Within DFT (r2SCAN), LaPdPtIn in P-6m2, hexagonal is found to have a density of states at the Fermi level of 0.45 per eV per atom. Within DFT (r2SCAN), La2IrIn8 in P4/mmm is found to have an rms Fermi velocity of 0.73 ×10⁶ m/s, an electron–phonon coupling-weighted log-average phonon energy ħω_log of 9.8 meV, an Allen–Dynes root-mean-square phonon frequency ω_2 of 12 meV, an electron-phonon coupling constant λ times mean square phonon energy of 51 meV², a λ-weighted median phonon energy of 9.8 meV and a high-energy cut-off of the phonon spectrum of 22 meV. Within Boltzmann transport with scattering in proportion to the density of states (r2SCAN's bands fitted to HSE06's, with spin-orbit coupling), ZrMoTe2S2 in P-3m1 (temperature: 300, bands: hse06, doping: 20) is found to have a thermopower at 300 K for electron doping of 10²⁰ cm⁻³ in the DOS scattering model of -79 μV/K and a S (p = 10²⁰ cm⁻³, T = 300 K, τ⁻¹ ∝ DOS) of 17 μV/K. Within r2SCAN+U, K5Ce2(SO4)6·H2O in Cc, monoclinic is found to have a ⟨q_Bader⟩(K) of 0.90 e, a ⟨q_Bader⟩(Ce) of 2.51 e, a ⟨q_Bader⟩(H) of 0.61 e, a ⟨q_Bader⟩(S) of 4.08 e and a ⟨q_Bader⟩(O) of -1.41 e. Hf2CuIn in P4/mmm, tetragonal was studied in DFT (r2SCAN), where its PDOS(E_F) of hafnium 5d orbitals per eV per atom of Hf equals 0.98, its PDOS(E_F) of copper 3d orbitals per eV per atom of Cu equals 0.11, its PDOS(E_F) of indium 5s orbitals per eV per atom of In equals 0.007 and its PDOS(E_F) of indium 5p orbitals per eV per atom of In equals 0.13. PrPdCd in P-62m, hexagonal was studied in DFT (r2SCAN), where its bulk resistivity times mean free path along the axis where the product is largest equals 24.5 ×10⁻¹⁶ Ω m². La3RhAg in P-1, triclinic was studied in DFT (r2SCAN), where its volume per atom equals 29.3 Å^3/atom. CsNa2Be6(BO3)5 in C2, monoclinic (temp. 300 K) was studied in DFT (r2SCAN), where its κ_L,b equals 1.8 W/mK and its lattice thermal conductivity along the c axis equals 1.7 W/mK. MgCdGa4O8 in F-43m, cubic was studied in DFT (PBEsol), where its lowest zone-center optical phonon frequency (negative if imaginary) equals 130.2 cm-1, its average ε_∞ equals 4.144, its isotropic average of the lattice thermal conductivity tensor at 300 K equals 10.84 W/mK, its orientation-averaged phonon thermal conductivity at 300 K for isotopically pure material equals 10.97 W/mK, its direction-averaged n(0) equals 2.036 and its n_e − n_o equals 0.000. Within r2SCAN+U, VO2 in P21/c is found to have an avg. Bader vol. (V) of 6.9 Å³ and an avg. Bader vol. (O) of 12.0 Å³. Within r2SCAN+rVV10, MgTeO3·6H2O in R3, rhombohedral is found to have a volume per atom of 8.8 Å^3/atom. Within hybrid DFT (HSE06), shandite Co3InSnS2 is found to have a theoretical lowest direct bandgap of 0.83 eV, a bandgap calculated with spin–orbit coupling (SOC) of 0.62 eV and a theoretical direct gap E_g,dir with spin-orbit coupling included of 0.68 eV. Ca2La4Pb2ON in I4/mmm, tetragonal was studied in hybrid DFT (HSE06), where its volume per atom equals 25.6 Å^3/atom. Hf2Pt3Au in P4mm, tetragonal was studied in DFT (r2SCAN), where its ⟨q_Bader⟩(Hf) equals 1.94 e, its ⟨q_Bader⟩(Pt) equals -1.04 e and its ⟨q_Bader⟩(Au) equals -0.76 e. NbAu in Cmme, orthorhombic was studied in hybrid DFT (HSE06), where its theoretical band gap E_g equals 0.00 eV. TlAsBr4 in C2/c, monoclinic was studied in r2SCAN+rVV10, where its number of 6s electrons per thallium atom in filled states equals 2.0, its occupied Tl 6s band center relative to the valence band maximum equals -3.69 eV, its number of 6p electrons per thallium atom in filled states equals 0.8, its number of 4s electrons per arsenic atom in filled states equals 1.9, its occupied As 4s band center relative to the valence band maximum equals -9.88 eV and its number of 4p electrons per arsenic atom in filled states equals 2.4.